Simulation summary

Mo2Ru2Nb3 [R-3m, No. 166] / PET-OMat-S (machine-learned potential) / unit cell volume (hexagonal axes, Z = 3): 340.9 Å³